Formula; Space group; Case; Method; Surface IP [eV]
orthorhombic Sn2OCN2 (001) surface; Pccn; outermost layer a half-occupied layer of O, subsurface N, from the bulk band edges; hybrid DFT (HSE06); 5.61
orthorhombic EuB2H8 (010) surface; Pbcn; outermost layer 2 H, subsurface Eu, from the bulk band edges; DFT (r2SCAN); 3.36
rhombohedral Al2S3 (0001) surface; R-3c; outermost layer Al, subsurface 3 S, from the bulk band edges; hybrid DFT (HSE06); 7.72
trigonal NiPdK2H6 (11-20) surface; P-3m1; 5.6 Å thick; hybrid DFT (HSE06); 2.39